Calculated properties

According to LAK, RhSn2 [Fm-3m] has a volume of the conventional unit cell of 268.1 Å³ and a number of atoms in the cell of 12.
According to r2SCAN+rVV10, P2O3S2 [C2] has a volume of the conventional unit cell (Z = 2) of 263.6 Å³ and a volume per atom of 18.83 Å³.
At the r2SCAN+D3(BJ) level, C46H54Si2 [P-1, No. 2] (remark: doubtful: the cell isn't fully relaxed) shows a volume of the conventional unit cell of 933.3 Å³ and a number of formula units Z of 1.
At the DFT (r2SCAN) level, Co2 Ni1 Ru5 [R-3m, No. 166] shows a volume of the conventional unit cell (hexagonal axes) of 312.4 Å³, a number of atoms in the cell of 24 and a volume per atom of 13.02 Å³.
According to r2SCAN+SOC, Ge2 Si2 Ta1 Ti1 [Amm2, No. 38] has a volume of the conventional unit cell of 182.1 Å³ and a number of atoms in the cell of 12.
At the SevenNet-0 (machine-learned potential) level, Mg3 O8 Zn5 [Pm, No. 6] shows a volume of the conventional unit cell of 198.0 Å³ and a number of formula units Z of 1.
According to DFT (r2SCAN), AgTaO3 [C2/m] has a volume of the conventional unit cell (40 atoms) of 572.0 Å³ and a volume per atom of 14.30 Å³.
According to rev-vdW-DF2, Cd1 O1 Sr1 Te1 [Cmcm, No. 63] has a volume of the conventional unit cell of 388.6 Å³ and a number of atoms in the cell of 16.
According to DFT (PBEsol), Bi2 Ga1 Hf3 Zr3 [P-62m, No. 189] has a volume of the conventional unit cell (9 atoms) of 195.8 Å³ and a volume per atom of 21.76 Å³.
At the DFT (PBEsol) level, C1 Si5 Sn2 [P-42m, No. 111] shows a volume of the conventional unit cell (Z = 1) of 160.1 Å³.
According to MACE-MPA-0 (machine-learned potential), BAl2As3 [P3m1] has a volume of the conventional unit cell (6 atoms) of 122.9 Å³ and a volume per atom of 20.48 Å³.
According to rev-vdW-DF2, Ge1 S8 Sn3 [P1, No. 1] has a volume of the conventional unit cell (12 atoms) of 324.0 Å³.